First-principles data

Calculations on the AsBi₂PSr₆ (010) surface (P2₁/c) (terminated by 2 Sr over Bi, from the bulk band edges) with r2SCAN+rVV10 yield a surface ionization potential of 2.6 eV.
With r2SCAN+U, we obtain for F₈Fe₃Fr₂ (C2/m) a formation energy per atom of -2.6 eV per atom.
With r²SCAN, we obtain for LiO₈RbRe₂ (C2/m) a Bader volume averaged over Rb sites of 27.8 Å^3, a Bader volume averaged over Li sites of 3.7 Å^3, a Bader volume averaged over Re sites of 11.5 Å^3 and a Bader volume averaged over O sites of 18.9 Å^3.
With r2SCAN+rVV10, we obtain for Ba6IrN (C2/m) an elastic tensor component C46 of -3.2 GPa.
Calculations on Cl₅Cs₂FRu (I4mm) with r2SCAN+rVV10 shifted to the HSE06 gap yield a RI (long-wavelength limit) of 1.83, an ion-clamped dielectric constant of 3.34, a refractive index n (λ = 589 nm) of 1.89, a Δn (long-wavelength limit) of 0.033, an optical anisotropy Δn (589 nm) of 0.033 and a threshold energy for direct absorption of 1 per micrometer of 3.29 eV.
With linear response in r2SCAN, we obtain for Ge₃Nb₂Ti₃ (P6₃/mcm) a λe-ph of 0.43.
With r2SCAN with HSE06 band edges, we obtain for a Zr atom occupying an Y lattice site in Ba₂O₅Y₂ (C2/m) (in the growth regime where the defect forms most readily) a formation energy for EF in the middle of the band gap of -0.47 eV.
Calculations on CuCrO2 (R-3m) with Boltzmann equation in r2SCAN+U yield a relative contribution of phonon coherences to the lattice thermal conductivity at 300 K (BTE, r2SCAN+U) of 0.23 % and a mean relative phonon linewidth at 300 K (BTE, r2SCAN+U) of 1.06 %.
With r²SCAN, we obtain for the (11-20) surface of CdHg3ZnTe5 (R3m) (4.5 Å film) a CBM depth below vacuum of 3.5 eV.
Calculations on ZrReSi (Pnma) with r²SCAN yield a magnetization M of 0.0 μB per atom.
Calculations on AgF₈NaTl₂ (I4̄m2) with HSE yield a computed lowest direct bandgap of 1.08 eV, a computed Eg^SOC of 0.94 eV and a computed smallest same-k valence-to-conduction gap with SOC of 0.96 eV.
With r2SCAN+rVV10, we obtain for cubic iridium(100) grown on tetragonal praseodymium oxychloride (001) a minimum atom–atom distance between film and substrate of 2.42 angstrom and an interface dipole of 0.97 eV.
Calculations on Co₄S₃Sb₄Se (R3) with HSE03 yield a computed bandgap of 1.1 eV.
Calculations on Co₂CuHf₄Rh (P4/mmm) with r²SCAN yield a cell length a of 3.213 angstrom, a unit cell dimension c of 6.356 angstrom, a mass density of 12.63 g/cm^3, an avg. NN distance rNN of 2.762 angstrom, an average distance from Rh to its 14 nearest neighbors of 2.969 angstrom and an average distance from Cu to its 14 nearest neighbors of 2.969 angstrom.
With r2SCAN+U, we obtain for FeO₉Sr₃Ta₂ (C2/m) a hole effective mass at 5° from the a axis of 3.3 m_e, an effective hole mass parallel to b of 10 m_e and a hole effective mass at 5° from the normal to the ab plane of 49 m_e.
With r2SCAN+U, we obtain for ZnFeSi2O6 (C2/c) an elastic tensor component C46 of 3.1 GPa.
With r²SCAN, we obtain for AlCuSeTe (Cc) a powder d_eff of 16.9 pm/V, a largest second-harmonic generation d coefficient for all-parallel polarisations of 30.3 pm/V and a Miller coefficient of 0.052 pm/V.
Calculations on a Te atom occupying a Sb lattice site in chalcostibite CuS₂Sb (in the growth regime where the defect forms most readily) with r2SCAN+rVV10 with HSE06 band edges (remark: further charges may be stable) yield a formation energy for EF in the middle of the band gap of 1.65 eV.
Calculations on Ba₄O₁₂PbZr₃ (Im3̄m) (uniaxial strain ε = +1.6% along [111]) with GGA-PBEsol yield a lowest zone-center optical phonon frequency (negative if imaginary) of -39.54 cm⁻¹.
With GGA-PBEsol, we obtain for B₃CHf₂Zr₄ (C2) an electronic density of states near the Fermi level (within about 0.2 eV) of 0.615 states/eV per atom.
With HSE, we obtain for an Al atom occupying a Be lattice site in BeHgSe₂ (Pna2₁) a transition level ε(1+/0) measured from the VBM of 1.91 eV and a transition level ε(1+/0) measured down from the CBM of 0.01 eV.
With r2SCAN+U+rVV10, we obtain for Cl₆CrKMn (P3̄1c) a Mn quadrupolar coupling magnitude of 6.86 MHz, a highest NQR transition frequency for Mn of 2.06 MHz, a Vzz(Cr) of 0.064 ×10²¹ V/m², an asymmetry parameter of the electric field gradient at Cr of 0.00, a Cr quadrupolar coupling magnitude of 0.230 MHz and a highest NQR transition frequency for Cr of 0.115 MHz.
With B3LYP, we obtain for CdP₄ (P2₁/c) a formation energy per atom of -0.1 eV per atom.
With r²SCAN, we obtain for AlLaPdPt (P6̄m2) an unscreened free-electron (Drude) plasma energy of 4.47 eV, a smallest principal Drude plasma energy ħω_p of 3.66 eV, a position of the lowest plasmon resonance of 12.23 eV, a −ε1/ε2 at 633 nm of 0.39, an opaque-surface solar absorptance α_sol of 40 % and a light transmittance τv of a 10 nm layer of 45 %.